Compound	Space group	Case	Method	Remark	Result
VNb2Se6S3	P21/m	double counting: fixed, bands: pbesol, kelvin: 600	PBEsol+DMFT at 600 K with a fixed double counting, paramagnetic	-	paramagnetic DMFT band gap 0.0 eV; ratio of the DMFT effective mass to the band mass 2.69; Sommerfeld coefficient γ per formula unit from DMFT 52.6 mJ/(mol K²); largest dynamically screened local magnetic moment along a single axis in the paramagnetic phase (DMFT) 1.11 μ_B; largest DMFT instantaneous local moment m_inst along the spin quantisation axis 1.95 μ_B
C4H4Br2O4	P21/c	-	r2SCAN+rVV10	-	C 2p electron count per atom (filled states) 2.2; occupied C 2p band centre relative to the VBM -5.60 eV; H 1s electron count per atom (filled states) 0.5; occupied H 1s band centre relative to the VBM -6.61 eV; O 2p electron count per atom (filled states) 4.6; occupied O 2p band centre relative to the VBM -3.95 eV
Hf5Ru6Al	Immm	-	r²SCAN	-	D(E_F) 0.19 per eV per atom
amorphous Hf-Al-La-Zr-O (cation ratio Hf:Al:La:Zr = 42:22:19:17)	-	-	r2SCAN+rVV10	a learned potential made the glass	average Born effective charge of Al 2.97 e; average Born effective charge of Hf 4.86 e; average Born effective charge of La 4.21 e; average Born effective charge of O -2.42 e; average Born effective charge of Zr 5.00 e